DFT results

compound, space group, functional, result
trigonal In₄Ra₃Se₅, "P-3m1, #164", r²SCAN+rVV10, unit cell volume (Z = 1) 401.4 Å³
trigonal CaCeCl₆In, "P-31c, #163", r²SCAN+U, unit cell volume (Z = 2) 601.0 Å³